First-principles data

At the HSE06 level, IrRh2Al3 in Cmmm shows a unit cell volume of 157.9 Å³, a number of formula units Z of 2 and a volume per atom of 13.16 Å³.
At the HSE06 level, Ga2O3 in Cmc21 shows a cell volume V of 290.8 Å³ and a number of formula units Z of 4.